Computed values

[r2SCAN shifted to the HSE06 gap] corundum-type Mg4Nb2O9: photon energy at which the direct absorption coefficient reaches 1 μm⁻¹ = 5.32 eV, computed blueshift of the absorption onset from the bandgap = 0.04 eV, photon energy at which the direct absorption coefficient reaches 10 μm⁻¹ = 5.91 eV, α_direct at λ = 589 nm = 0.00 per μm, theoretical maximum power conversion efficiency of a 0.5 μm thick solar cell from direct absorption = 0.0 %
[r2SCAN shifted to the HSE06 gap] InCm2SbO7 (No. 74): photon energy at which the direct absorption coefficient reaches 1 μm⁻¹ = 4.11 eV, computed blueshift of the absorption onset from the bandgap = 0.82 eV, photon energy at which the direct absorption coefficient reaches 10 μm⁻¹ = 5.26 eV, α_direct at λ = 589 nm = 0.00 per μm, theoretical maximum power conversion efficiency of a 0.5 μm thick solar cell from direct absorption = 0.3 %
[r2SCAN shifted to the HSE06 gap] Li6BeO4 (No. 186): photon energy at which the direct absorption coefficient reaches 1 μm⁻¹ = 6.88 eV, computed blueshift of the absorption onset from the bandgap = 0.09 eV, photon energy at which the direct absorption coefficient reaches 10 μm⁻¹ = 7.37 eV, α_direct at λ = 589 nm = 0.00 per μm, theoretical maximum power conversion efficiency of a 0.5 μm thick solar cell from direct absorption = 0.0 %
[r2SCAN+rVV10 shifted to the HSE06 gap] C6H5N3O3 (No. 14): photon energy at which the direct absorption coefficient reaches 1 μm⁻¹ = 3.85 eV, computed blueshift of the absorption onset from the bandgap = 0.04 eV, photon energy at which the direct absorption coefficient reaches 10 μm⁻¹ = 4.86 eV, α_direct at λ = 589 nm = 0.00 per μm, theoretical maximum power conversion efficiency of a 0.5 μm thick solar cell from direct absorption = 0.2 %
[r2SCAN shifted to the HSE06 gap] TiSnO4 (No. 119): photon energy at which the direct absorption coefficient reaches 1 μm⁻¹ = 4.32 eV, computed blueshift of the absorption onset from the bandgap = 0.36 eV, photon energy at which the direct absorption coefficient reaches 10 μm⁻¹ = 4.44 eV, α_direct at λ = 589 nm = 0.00 per μm, theoretical maximum power conversion efficiency of a 0.5 μm thick solar cell from direct absorption = 0.0 %
[r2SCAN shifted to the HSE06 gap] RhSbO4 (No. 74): photon energy at which the direct absorption coefficient reaches 1 μm⁻¹ = 3.76 eV, computed blueshift of the absorption onset from the bandgap = 0.44 eV, photon energy at which the direct absorption coefficient reaches 10 μm⁻¹ = 3.88 eV, α_direct at λ = 589 nm = 0.00 per μm, theoretical maximum power conversion efficiency of a 0.5 μm thick solar cell from direct absorption = 0.4 %
[r2SCAN shifted to the HSE06 gap] K2Sn(AsO4)2 (No. 147): photon energy at which the direct absorption coefficient reaches 1 μm⁻¹ = 5.75 eV, computed blueshift of the absorption onset from the bandgap = 0.72 eV, photon energy at which the direct absorption coefficient reaches 10 μm⁻¹ = 6.01 eV, α_direct at λ = 589 nm = 0.00 per μm, theoretical maximum power conversion efficiency of a 0.5 μm thick solar cell from direct absorption = 0.0 %
[r2SCAN shifted to the HSE06 gap] columbite-type MgV2O6 (Pbcn): photon energy at which the direct absorption coefficient reaches 1 μm⁻¹ = 3.62 eV, computed blueshift of the absorption onset from the bandgap = 0.06 eV, photon energy at which the direct absorption coefficient reaches 10 μm⁻¹ = 3.77 eV, α_direct at λ = 589 nm = 0.00 per μm, theoretical maximum power conversion efficiency of a 0.5 μm thick solar cell from direct absorption = 0.8 %
[r2SCAN shifted to the HSE06 gap] Li2BeGeSe4 (I-4): photon energy at which the direct absorption coefficient reaches 1 μm⁻¹ = 3.28 eV, computed blueshift of the absorption onset from the bandgap = 0.42 eV, photon energy at which the direct absorption coefficient reaches 10 μm⁻¹ = 3.42 eV, α_direct at λ = 589 nm = 0.00 per μm, theoretical maximum power conversion efficiency of a 0.5 μm thick solar cell from direct absorption = 2.0 %
[r2SCAN+rVV10 shifted to the HSE06 gap] RbSrBeBr5 (No. 15): photon energy at which the direct absorption coefficient reaches 1 μm⁻¹ = 5.85 eV, computed blueshift of the absorption onset from the bandgap = 0.14 eV, photon energy at which the direct absorption coefficient reaches 10 μm⁻¹ = 6.51 eV, α_direct at λ = 589 nm = 0.00 per μm, theoretical maximum power conversion efficiency of a 0.5 μm thick solar cell from direct absorption = 0.0 %
[r2SCAN shifted to the HSE06 gap] GeO2 (No. 141): photon energy at which the direct absorption coefficient reaches 1 μm⁻¹ = 5.33 eV, computed blueshift of the absorption onset from the bandgap = 0.84 eV, photon energy at which the direct absorption coefficient reaches 10 μm⁻¹ = 6.10 eV, α_direct at λ = 589 nm = 0.00 per μm, theoretical maximum power conversion efficiency of a 0.5 μm thick solar cell from direct absorption = 0.0 %
[r2SCAN shifted to the HSE06 gap] K3AgF4 (No. 139): photon energy at which the direct absorption coefficient reaches 1 μm⁻¹ = 5.18 eV, computed blueshift of the absorption onset from the bandgap = 0.80 eV, photon energy at which the direct absorption coefficient reaches 10 μm⁻¹ = 6.70 eV, α_direct at λ = 589 nm = 0.00 per μm, theoretical maximum power conversion efficiency of a 0.5 μm thick solar cell from direct absorption = 0.0 %
[r2SCAN+rVV10 shifted to the HSE06 gap] C17H14O5S (No. 2): photon energy at which the direct absorption coefficient reaches 1 μm⁻¹ = 3.83 eV, computed blueshift of the absorption onset from the bandgap = 0.12 eV, photon energy at which the direct absorption coefficient reaches 10 μm⁻¹ = 3.83 eV, α_direct at λ = 589 nm = 0.00 per μm, theoretical maximum power conversion efficiency of a 0.5 μm thick solar cell from direct absorption = 0.2 %
[r2SCAN+rVV10 shifted to the HSE06 gap] C8H12O2 (No. 4): photon energy at which the direct absorption coefficient reaches 1 μm⁻¹ = 4.71 eV, computed blueshift of the absorption onset from the bandgap = 0.04 eV, photon energy at which the direct absorption coefficient reaches 10 μm⁻¹ = 5.10 eV, α_direct at λ = 589 nm = 0.00 per μm, theoretical maximum power conversion efficiency of a 0.5 μm thick solar cell from direct absorption = 0.0 %
[r2SCAN shifted to the HSE06 gap + spin-orbit coupling] FrBi(CO3)2 (C2/c): photon energy at which the direct absorption coefficient reaches 1 μm⁻¹ = 4.94 eV, computed blueshift of the absorption onset from the bandgap = 0.04 eV, photon energy at which the direct absorption coefficient reaches 10 μm⁻¹ = 5.01 eV, α_direct at λ = 589 nm = 0.00 per μm, theoretical maximum power conversion efficiency of a 0.5 μm thick solar cell from direct absorption = 0.0 %
[r2SCAN shifted to the HSE06 gap] SrNb2O6 (No. 162): photon energy at which the direct absorption coefficient reaches 1 μm⁻¹ = 5.32 eV, computed blueshift of the absorption onset from the bandgap = 0.03 eV, photon energy at which the direct absorption coefficient reaches 10 μm⁻¹ = 5.43 eV, α_direct at λ = 589 nm = 0.00 per μm, theoretical maximum power conversion efficiency of a 0.5 μm thick solar cell from direct absorption = 0.0 %
[r2SCAN shifted to the HSE06 gap] RbGa3(SeO3)2F6 (No. 186): photon energy at which the direct absorption coefficient reaches 1 μm⁻¹ = 7.03 eV, computed blueshift of the absorption onset from the bandgap = 0.07 eV, photon energy at which the direct absorption coefficient reaches 10 μm⁻¹ = 7.10 eV, α_direct at λ = 589 nm = 0.00 per μm, theoretical maximum power conversion efficiency of a 0.5 μm thick solar cell from direct absorption = 0.0 %
[r2SCAN+U shifted to the HSE06 gap] Li2VCl4 (No. 65): photon energy at which the direct absorption coefficient reaches 1 μm⁻¹ = 4.75 eV, computed blueshift of the absorption onset from the bandgap = 0.28 eV, photon energy at which the direct absorption coefficient reaches 10 μm⁻¹ = 5.69 eV, α_direct at λ = 589 nm = 0.00 per μm, theoretical maximum power conversion efficiency of a 0.5 μm thick solar cell from direct absorption = 0.0 %
[r2SCAN+rVV10 shifted to the HSE06 gap] C26H24Br2CoN4O8 (No. 2): photon energy at which the direct absorption coefficient reaches 1 μm⁻¹ = 3.45 eV, computed blueshift of the absorption onset from the bandgap = 0.02 eV, photon energy at which the direct absorption coefficient reaches 10 μm⁻¹ = 5.66 eV, α_direct at λ = 589 nm = 0.00 per μm, theoretical maximum power conversion efficiency of a 0.5 μm thick solar cell from direct absorption = 1.3 %
[r2SCAN+U shifted to the HSE06 gap] Cr(BF4)F (C2/c): photon energy at which the direct absorption coefficient reaches 1 μm⁻¹ = 5.32 eV, computed blueshift of the absorption onset from the bandgap = 1.18 eV, photon energy at which the direct absorption coefficient reaches 10 μm⁻¹ = 9.60 eV, α_direct at λ = 589 nm = 0.00 per μm, theoretical maximum power conversion efficiency of a 0.5 μm thick solar cell from direct absorption = 0.0 %
[r2SCAN shifted to the HSE06 gap] Tl3AgBe2F8 (No. 164): photon energy at which the direct absorption coefficient reaches 1 μm⁻¹ = 5.27 eV, computed blueshift of the absorption onset from the bandgap = 0.29 eV, photon energy at which the direct absorption coefficient reaches 10 μm⁻¹ = 5.56 eV, α_direct at λ = 589 nm = 0.00 per μm, theoretical maximum power conversion efficiency of a 0.5 μm thick solar cell from direct absorption = 0.0 %
[r2SCAN+rVV10 shifted to the HSE06 gap] Rb2K3TlBr6 (C2/m): photon energy at which the direct absorption coefficient reaches 1 μm⁻¹ = 4.81 eV, computed blueshift of the absorption onset from the bandgap = 0.05 eV, photon energy at which the direct absorption coefficient reaches 10 μm⁻¹ = 5.23 eV, α_direct at λ = 589 nm = 0.00 per μm, theoretical maximum power conversion efficiency of a 0.5 μm thick solar cell from direct absorption = 0.0 %
[r2SCAN+rVV10 shifted to the HSE06 gap] C14H22Cl4N2NiO10 (No. 2): photon energy at which the direct absorption coefficient reaches 1 μm⁻¹ = 5.46 eV, computed blueshift of the absorption onset from the bandgap = 0.53 eV, photon energy at which the direct absorption coefficient reaches 10 μm⁻¹ = 5.69 eV, α_direct at λ = 589 nm = 0.00 per μm, theoretical maximum power conversion efficiency of a 0.5 μm thick solar cell from direct absorption = 0.0 %
[r2SCAN shifted to the HSE06 gap] Li2AgTiF8 (Cmmm): photon energy at which the direct absorption coefficient reaches 1 μm⁻¹ = 3.04 eV, computed blueshift of the absorption onset from the bandgap = 0.03 eV, photon energy at which the direct absorption coefficient reaches 10 μm⁻¹ = 3.04 eV, α_direct at λ = 589 nm = 0.00 per μm, theoretical maximum power conversion efficiency of a 0.5 μm thick solar cell from direct absorption = 2.2 %